First-principles data

crystal, space group, case, method, remark, result
Si₄Y₅, Pnma, Au at infinite dilution, r2SCAN, it replaces Si; with a chemical potential of -1.37 eV for the replaced atom, solution energy E_sol (elemental solute reference) -1.40 eV
CsCl-type AlSc, -, Mn at infinite dilution, r2SCAN, it replaces Al; with a chemical potential of -0.76 eV for the replaced atom, solution energy E_sol (elemental solute reference) -0.07 eV
TiS, P-6m2, dilute Cu solute, r2SCAN, it replaces Ti; with a chemical potential of -1.56 eV for the replaced atom, solution energy E_sol (elemental solute reference) 2.03 eV
B2 CoGa, Pm3̄m, As at infinite dilution, r2SCAN, it replaces Ga; with a chemical potential of -0.38 eV for the replaced atom, solution energy E_sol (elemental solute reference) 0.45 eV
Laves phase Cu₃Mg₂Si, -, Sn at infinite dilution, r2SCAN, it replaces Si; with a chemical potential of -0.85 eV for the replaced atom, solution energy E_sol (elemental solute reference) -0.08 eV
A15 W, -, Te at infinite dilution, r2SCAN, it replaces W, solution energy E_sol (elemental solute reference) 2.91 eV; change in volume on solute incorporation 3.4 Å³ per solute atom
orthorhombic Cu2GeSe3, Imm2, dilute P solute, r2SCAN, it replaces Se; with a chemical potential of -0.48 eV for the replaced atom, solution energy E_sol (elemental solute reference) -0.28 eV